First-principles data

* orthorhombic Ti6O2N (space group Pnnm): r2SCAN PDOS(EF) of titanium 3d orbitals per eV per atom of Ti 0.60, PDOS(EF) of oxygen 2p orbitals per eV per atom of O 0.051, PDOS(EF) of nitrogen 2p orbitals per eV per atom of N 0.062
* Cu7Zn5 (space group Cm): r2SCAN PDOS(EF) of copper 3d orbitals per eV per atom of Cu 0.082, PDOS(EF) of zinc 3d orbitals per eV per atom of Zn 0.007
* orthorhombic BaMgGa2Si (barium magnesium gallium silicide) (space group Imm2): r2SCAN PDOS(EF) of barium 5d orbitals per eV per atom of Ba 0.18, PDOS(EF) of gallium 4s orbitals per eV per atom of Ga 0.043, PDOS(EF) of gallium 4p orbitals per eV per atom of Ga 0.21, PDOS(EF) of silicon 3p orbitals per eV per atom of Si 0.19
* tetragonal Y2MgRu5B2 (yttrium magnesium ruthenium boride) (space group P4/mbm): r2SCAN PDOS(EF) of yttrium 4d orbitals per eV per atom of Y 0.36, PDOS(EF) of ruthenium 4d orbitals per eV per atom of Ru 1.35, PDOS(EF) of boron 2p orbitals per eV per atom of B 0.27
* Ti2TeS2 (space group P21/m): r2SCAN PDOS(EF) of titanium 3d orbitals per eV per atom of Ti 0.17, PDOS(EF) of tellurium 5s orbitals per eV per atom of Te 0.001, PDOS(EF) of tellurium 5p orbitals per eV per atom of Te 0.026, PDOS(EF) of sulfur 3p orbitals per eV per atom of S 0.012
* monoclinic Ge2AsTe4 (space group C2/m): r2SCAN+rVV10 PDOS(EF) of germanium 4s orbitals per eV per atom of Ge 0.18, PDOS(EF) of germanium 4p orbitals per eV per atom of Ge 0.073, PDOS(EF) of arsenic 4s orbitals per eV per atom of As 0.058, PDOS(EF) of arsenic 4p orbitals per eV per atom of As 0.15, PDOS(EF) of tellurium 5s orbitals per eV per atom of Te 0.009, PDOS(EF) of tellurium 5p orbitals per eV per atom of Te 0.36
* monoclinic Nb-W-Mo compound Nb4W3Mo4 (space group C2/m): r2SCAN PDOS(EF) of niobium 4d orbitals per eV per atom of Nb 0.40, PDOS(EF) of tungsten 5d orbitals per eV per atom of W 0.34, PDOS(EF) of molybdenum 4d orbitals per eV per atom of Mo 0.35
* orthorhombic Zr-Pd-Zn compound ZrPdZn2 (space group Cmcm): r2SCAN PDOS(EF) of zirconium 4d orbitals per eV per atom of Zr 1.70, PDOS(EF) of palladium 4d orbitals per eV per atom of Pd 0.22, PDOS(EF) of zinc 3d orbitals per eV per atom of Zn 0.019
* tetragonal CaCr2P2 (calcium chromium phosphide) (space group I4/mmm): r2SCAN PDOS(EF) of calcium 3d orbitals per eV per atom of Ca 0.12, PDOS(EF) of chromium 3d orbitals per eV per atom of Cr 0.72, PDOS(EF) of phosphorus 3p orbitals per eV per atom of P 0.22
* orthorhombic Ti-Nb-Mo compound Ti2NbMo (space group Cmcm): r2SCAN PDOS(EF) of titanium 3d orbitals per eV per atom of Ti 1.24, PDOS(EF) of niobium 4d orbitals per eV per atom of Nb 0.90, PDOS(EF) of molybdenum 4d orbitals per eV per atom of Mo 0.53
* CeIr2Sn2 (space group P4/nmm): r2SCAN PDOS(EF) of cerium 5d orbitals per eV per atom of Ce 0.56, PDOS(EF) of cerium 4f orbitals per eV per atom of Ce 0.51, PDOS(EF) of iridium 5d orbitals per eV per atom of Ir 0.37, PDOS(EF) of tin 5s orbitals per eV per atom of Sn 0.033, PDOS(EF) of tin 5p orbitals per eV per atom of Sn 0.30
* monoclinic SrPb2OsO6 (strontium lead osmium oxide) (space group P21/c): r2SCAN PDOS(EF) of strontium 4d orbitals per eV per atom of Sr 0.035, PDOS(EF) of lead 6s orbitals per eV per atom of Pb 0.045, PDOS(EF) of lead 6p orbitals per eV per atom of Pb 0.060, PDOS(EF) of osmium 5d orbitals per eV per atom of Os 0.93, PDOS(EF) of oxygen 2p orbitals per eV per atom of O 0.19
* Ba(O2)3 (space group Pbca): r2SCAN PDOS(EF) of barium 5d orbitals per eV per atom of Ba 0.027, PDOS(EF) of oxygen 2p orbitals per eV per atom of O 0.11
* orthorhombic La2Zn3Ge6 (lanthanum zinc germanide) (space group Cmcm): r2SCAN PDOS(EF) of lanthanum 5d orbitals per eV per atom of La 0.41, PDOS(EF) of lanthanum 4f orbitals per eV per atom of La 0.076, PDOS(EF) of zinc 3d orbitals per eV per atom of Zn 0.008, PDOS(EF) of germanium 4s orbitals per eV per atom of Ge 0.029, PDOS(EF) of germanium 4p orbitals per eV per atom of Ge 0.18
* monoclinic Sc3Pd7Si4 (scandium palladium silicide) (space group C2/m): r2SCAN PDOS(EF) of scandium 3d orbitals per eV per atom of Sc 0.73, PDOS(EF) of palladium 4d orbitals per eV per atom of Pd 0.25, PDOS(EF) of silicon 3p orbitals per eV per atom of Si 0.48
* hexagonal Zr-Pt compound ZrPt3 (space group P63/mmc): r2SCAN PDOS(EF) of zirconium 4d orbitals per eV per atom of Zr 0.083, PDOS(EF) of platinum 5d orbitals per eV per atom of Pt 0.13